{"compound": "alpha-CrO(OH)", "space_group": "R3m, rhombohedral", "method": "DFT-HSE06", "electronic permittivity": 3.95, "refractive index": 1.99, "birefringence": 0.148, "reflectance below the gap": 0.109, "electronic polarisability [Å³ per formula unit]": 4.07, "experiment": "CrO(OH) (phase not stated): refractive index = 2.155 (at 589 nm, in the basal plane)"}
{"compound": "HfZr2Ni2AuZn3", "space_group": "Amm2, orthorhombic", "method": "DFT-r2SCAN", "plasma frequency [eV]": 3.49, "rms Fermi velocity [×10⁵ m/s]": 3.69, "resistivity times mean free path [×10⁻¹⁶ Ω m²]": 15.8, "lowest plasma frequency [eV]": 2.32, "highest plasma frequency [eV]": 4.99, "resistivity times mean free path along best axis [×10⁻¹⁶ Ω m²]": 8.41}
{"compound": "Li2SrTa2O7", "space_group": "Cmcm", "method": "DFT-r2SCAN", "remark": "without LO-TO splitting", "highest zone-center phonon [cm⁻¹]": 923}
{"compound": "Ta3N5", "space_group": "Cmcm, orthorhombic", "method": "PBE0", "calculated least direct gap [eV]": 3.16}
{"compound": "C8H8CuN2O6", "space_group": "P21/c, monoclinic", "method": "r2SCAN+rVV10", "site moments (Cu) [μB]": 0.71}
{"compound": "Ni7Pt5", "space_group": "Pmmm", "method": "DFT-r2SCAN", "plasma frequency [eV]": 5.08, "rms Fermi velocity [×10⁵ m/s]": 3.45, "resistivity times mean free path [×10⁻¹⁶ Ω m²]": 8.50, "lowest plasma frequency [eV]": 4.80, "highest plasma frequency [eV]": 5.45, "resistivity times mean free path along best axis [×10⁻¹⁶ Ω m²]": 7.67}
{"compound": "cooperite (PtS)", "system": "hole-type charge carriers", "method": "HSE06 + SOC", "highest power factor over relaxation time (with a coefficient of at least 100 microvolt per K, 300 K) [×10¹⁰ W/(m K² s)]": 12}
{"compound": "C13H10N2O3", "space_group": "P-1, triclinic", "method": "r2SCAN+rVV10", "nearest neighbours (H–N) [Å]": 1.02, "nearest neighbours (C–H) [Å]": 1.08, "nearest neighbours (C–O) [Å]": 1.23, "nearest neighbours (O–N) [Å]": 1.23, "nearest neighbours (C–C) [Å]": 1.38}
{"compound": "Zr8C5", "space_group": "R-3m, rhombohedral", "method": "DFT-r2SCAN", "calculated band gap [eV]": 0.00}
{"compound": "GeO2", "space_group": "P21/c, monoclinic", "method": "DFT-r2SCAN", "lowest optical phonon at the zone centre (negative if imaginary) [cm⁻¹]": 32.68}
{"compound": "beta-CsCoO2", "method": "r2SCAN+U", "density [g/cm³]": 4.80, "energy above competing phases [meV/atom]": -23}
{"compound": "CaO2", "space_group": "I4/mmm", "method": "DFT-r2SCAN", "nearest neighbours (O–O) [Å]": 1.49, "nearest neighbours (Ca–O) [Å]": 2.43}
{"compound": "Ti5MnIr6", "space_group": "Immm", "method": "DFT-r2SCAN", "mean Bader charge (Ti) [e]": 1.57, "mean Bader charge (Mn) [e]": 0.75, "mean Bader charge (Ir) [e]": -1.44}
{"compound": "Co2FeSi", "space_group": "Fm-3m", "method": "DFT-r2SCAN", "mean linear thermal expansion (100 K) [ppm/K]": 3.4, "mean linear thermal expansion (200 K) [ppm/K]": 6.9, "mean linear thermal expansion (300 K) [ppm/K]": 8.1, "mean linear thermal expansion (400 K) [ppm/K]": 8.6, "mean linear thermal expansion (500 K) [ppm/K]": 8.8, "mean linear thermal expansion (700 K) [ppm/K]": 8.9}
{"compound": "LiCo(CO3)2·4H2O", "space_group": "Cc, monoclinic", "method": "r2SCAN+U+rVV10", "field gradient Vzz (Li) [×10²¹ V/m²]": 0.044, "field gradient's asymmetry (Li)": 0.81, "quadrupole coupling size (Li) [MHz]": 0.042, "highest NQR line (Li) [MHz]": 0.023, "field gradient Vzz (Co) [×10²¹ V/m²]": 1.20, "field gradient's asymmetry (Co)": 0.65}
{"compound": "ZnNiGaO4", "space_group": "C2/c, monoclinic", "system": "absolute temperature 300 K", "method": "r2SCAN+U", "lattice thermal conductivity within one 100 nm grain (a) [W/(m K)]": 11, "lattice thermal conductivity within one 100 nm grain (b) [W/(m K)]": 9.7, "lattice thermal conductivity within one 100 nm grain (c) [W/(m K)]": 11}
{"compound": "α-ThC2", "space_group": "C2/c, monoclinic", "method": "DFT-r2SCAN", "formation energy [eV per atom]": -0.39, "experiment": "formation enthalpy = -117.2 kJ/mol (monoclinic, 298 K)"}
{"compound": "Ba2UO4", "space_group": "Pbam, orthorhombic", "method": "r2SCAN+U", "distance to the next valence band of its spin [eV]": 0.00}
{"compound": "AgMoTeO6", "space_group": "P-31c, trigonal", "method": "DFT-HSE06", "sizes of the largest moments within atomic spheres (Mo) [μB]": 0.49}
{"compound": "SrBi3Fe3TiO12", "space_group": "R3, rhombohedral", "method": "r2SCAN+U and HSE06", "remark": "signs depend on the cell's orientation", "piezoelectric strain coefficient (d11) [pC/N]": 2.9, "piezoelectric strain coefficient (d14) [pC/N]": 4.6, "piezoelectric strain coefficient (d15) [pC/N]": -105, "piezoelectric strain coefficient (d22) [pC/N]": 25.5, "piezoelectric strain coefficient (d31) [pC/N]": -3.9, "piezoelectric strain coefficient (d33) [pC/N]": -18.9}
{"compound": "Y2Au4Al3", "space_group": "Cmce", "method": "DFT-r2SCAN", "resistivity times mean free path along worst axis [×10⁻¹⁶ Ω m²]": 47.1}
{"compound": "Fr4RbHg3F12", "space_group": "Im-3m, cubic", "method": "DFT-r2SCAN", "mean phonon frequency [cm-1]": 135, "Debye temperature of the mean phonon frequency [K]": 260, "widest phonon gap [cm-1]": 34, "zero point energy [meV/atom]": 25.2, "isochoric specific heat at 298 K [J/(g K)]": 0.262}
{"compound": "antiperovskite Ca3PN", "space_group": "Pnma, orthorhombic", "method": "DFT-r2SCAN", "highest phonon frequency [cm-1]": 505, "highest longitudinal phonon frequency at gamma [cm-1]": 505, "mean phonon frequency [cm-1]": 230, "Debye temperature of the mean phonon frequency [K]": 442, "widest phonon gap [cm-1]": 0, "zero point energy [meV/atom]": 42.8}
{"compound": "InGaAl2O6", "space_group": "C2/c, monoclinic", "method": "r2SCAN shifted to the HSE06 gap", "refractive index at long wavelengths": 1.78, "electronic permittivity": 3.18, "refractive index at 589 nm": 1.81, "birefringence at long wavelengths": 0.078, "birefringence at 589 nm": 0.075, "Abbe number": 35}
{"compound": "Rh5Zn2GeB2", "space_group": "P4/mbm, tetragonal", "method": "DFT-r2SCAN", "elastic constant (C11) [GPa]": 325, "elastic constant (C12) [GPa]": 183, "elastic constant (C13) [GPa]": 151, "elastic constant (C33) [GPa]": 425, "elastic constant (C44) [GPa]": 78.4, "elastic constant (C66) [GPa]": 84.7}
{"compound": "Cu2V4O11", "space_group": "C2/m, monoclinic", "system": "element: Cu, temperature: 600, vacancies: 0", "method": "PET-MAD corrected by r2SCAN+U, by classical dynamics", "remark": "an upper limit", "log tracer diffusion coefficient of Cu (or its upper limit) at 600 K in the perfect crystal [log₁₀ of cm²/s]": -7.59, "log10 of Cu's ionic conductivity (or its upper limit) at 600 K in the perfect crystal, in dynamics under a potential corrected by DFT [S/cm]": -3.11}
{"compound": "PdVS2", "space_group": "R-3m, rhombohedral", "method": "DFT-HSE06", "calculated band gap [eV]": 0.00}
{"compound": "Ca2CePuN4", "space_group": "P2/m", "method": "DFT-r2SCAN", "formation energy [eV per atom]": -1.49}
{"compound": "Y4CON2", "space_group": "I4/mmm, tetragonal", "system": "(100) surface, Y4CON2-terminated, with Y4CON2 beneath", "method": "DFT-r2SCAN", "outer atoms move out from slab middle (N) [Å]": -0.10, "outer atoms move out from slab middle (O) [Å]": -0.12, "outer atoms move out from slab middle (C) [Å]": -0.08}
{"compound": "CsCl-type TlI", "method": "r2SCAN+rVV10", "energy above hull [meV/atom]": 9, "cohesive energy [eV/atom]": 2.62, "density [g/cm³]": 7.50, "formation energy with spin-orbit coupling [eV/atom]": -0.629, "experiment": "cohesive energy = 98.9 kcal/mol, or 2.14 eV per atom (CsCl type), density = 7.45 g/cm³ (cubic, calculated from crystal structure); TlI (Cmcm): formation enthalpy = -29.6 kcal/mol (single crystal, 298 K)"}
{"compound": "Pnma MoGe2 (101) on top of P-4m2 InGaAs2 (100) [zincblende (110)]", "method": "r2SCAN+rVV10 with HSE06 band edges", "remark": "this method failed a lab check: a barrier's change between two metals on one substrate", "electron barrier [eV]": -0.34, "hole barrier [eV]": 0.90}
{"compound": "Co3CuN", "space_group": "Pm-3m", "method": "DFT-r2SCAN", "hydrostatic bulk modulus [GPa]": 214}